Simulation summary

Task: estimate the r2SCAN + spin-orbit coupling result for positive charge carriers (holes) in hexagonal strontium hydroxychloride (space group P6<sub>3</sub>mc) (remark: The holes are so heavy that they may hop rather than move in bands, which the calculation assumes).
Answer: 300 K Seebeck coefficient when doped to 1e+18 carriers per cubic centimeter 880 uV/K, 300 K Seebeck coefficient when doped to 1e+19 carriers per cubic centimeter 681 uV/K, 300 K Seebeck coefficient when doped to 1e+20 carriers per cubic centimeter 483 uV/K and 300 K Seebeck coefficient when doped to 1e+21 carriers per cubic centimeter 286 uV/K

Q: What does HSE06 + spin-orbit coupling give for electron transport in triclinic PdAs<sub>2</sub>F<sub>12</sub> (space group P-1) (remark: The electrons are so heavy that they may hop rather than move in bands, which the calculation assumes)?
A: The 300 K Seebeck coefficient when doped to 1e+18 carriers per cubic centimeter is -754 uV/K, the 300 K Seebeck coefficient when doped to 1e+19 carriers per cubic centimeter is -555 uV/K, the 300 K Seebeck coefficient when doped to 1e+20 carriers per cubic centimeter is -356 uV/K and the 300 K Seebeck coefficient when doped to 1e+21 carriers per cubic centimeter is -155 uV/K.

Task: estimate the r2SCAN + spin-orbit coupling result for holes in BaSn2O3 (space group Imma) (remark: The undoped crystal's own electrons and holes change the coefficient by 10 μV/K or more up to 10¹⁸ per cm³ at 900 K, and the second set's often at heavier doping and lower temperature too. Those values hang on the gap, and on giving electrons and holes the same relaxation time. r2SCAN usually makes a gap too narrow. HSE06 gives these bands a gap of 1.28 eV).
Answer: 300 K Seebeck coefficient when doped to 1e+18 carriers per cubic centimeter 479 uV/K, 300 K Seebeck coefficient when doped to 1e+19 carriers per cubic centimeter 285 uV/K, 300 K Seebeck coefficient when doped to 1e+20 carriers per cubic centimeter 125 uV/K and 300 K Seebeck coefficient when doped to 1e+21 carriers per cubic centimeter 26 uV/K

Task: estimate the r2SCAN + spin-orbit coupling result for positive charge carriers (holes) in hexagonal PtYAs (space group P6<sub>3</sub>/mmc) (remark: The undoped crystal's own electrons and holes change the coefficient by 10 μV/K or more up to 10²¹ per cm³ at 300 K, up to 10²¹ at 600 K and up to 10²¹ at 900 K, and the second set's often at heavier doping and lower temperature too. Those values, of which some even have their sign reversed, hang on the overlap, and on giving electrons and holes the same relaxation time. r2SCAN can close a real gap).
Answer: 300 K Seebeck coefficient when doped to 1e+19 carriers per cubic centimeter -8 uV/K, 300 K Seebeck coefficient when doped to 1e+20 carriers per cubic centimeter -8 uV/K and 300 K Seebeck coefficient when doped to 1e+21 carriers per cubic centimeter -10 uV/K

Q: What does HSE06 + spin-orbit coupling give for electron transport in rhombohedral zinc hexafluorostannate (space group R-3)?
A: The 300 K Seebeck coefficient when doped to 1e+18 carriers per cubic centimeter is -414 uV/K, the 300 K Seebeck coefficient when doped to 1e+19 carriers per cubic centimeter is -222 uV/K and the 300 K Seebeck coefficient when doped to 1e+20 carriers per cubic centimeter is -73 uV/K.

Q: What does r2SCAN + spin-orbit coupling give for positive charge carriers (holes) in tetragonal BeCdS<sub>2</sub> (space group I-42d)?
A: The 300 K Seebeck coefficient when doped to 1e+18 carriers per cubic centimeter is 527 uV/K, the 300 K Seebeck coefficient when doped to 1e+19 carriers per cubic centimeter is 336 uV/K, the 300 K Seebeck coefficient when doped to 1e+20 carriers per cubic centimeter is 182 uV/K and the 300 K Seebeck coefficient when doped to 1e+21 carriers per cubic centimeter is 81 uV/K.

Q: What does HSE06 + spin-orbit coupling give for positive charge carriers (holes) in rhombohedral Mg<sub>2</sub>Bi<sub>3</sub>Sb<sub>3</sub>O<sub>14</sub> (space group R-3m)?
A: The 300 K Seebeck coefficient when doped to 1e+18 carriers per cubic centimeter is 727 uV/K, the 300 K Seebeck coefficient when doped to 1e+19 carriers per cubic centimeter is 529 uV/K, the 300 K Seebeck coefficient when doped to 1e+20 carriers per cubic centimeter is 331 uV/K and the 300 K Seebeck coefficient when doped to 1e+21 carriers per cubic centimeter is 137 uV/K.

Q: What does r2SCAN + spin-orbit coupling give for positive charge carriers (holes) in monoclinic RhCaF<sub>5</sub> (space group C2/c) (remark: The undoped crystal's own electrons and holes change the coefficient by 10 μV/K or more up to 10¹⁹ per cm³ at 900 K, and the second set's often at heavier doping and lower temperature too. Those values, of which some even have their sign reversed, hang on the gap, and on giving electrons and holes the same relaxation time. r2SCAN usually makes a gap too narrow. HSE06 gives these bands a gap of 3.11 eV; The holes are so heavy that they may hop rather than move in bands, which the calculation assumes)?
A: The 300 K Seebeck coefficient when doped to 1e+18 carriers per cubic centimeter is 773 uV/K, the 300 K Seebeck coefficient when doped to 1e+19 carriers per cubic centimeter is 575 uV/K, the 300 K Seebeck coefficient when doped to 1e+20 carriers per cubic centimeter is 376 uV/K and the 300 K Seebeck coefficient when doped to 1e+21 carriers per cubic centimeter is 176 uV/K.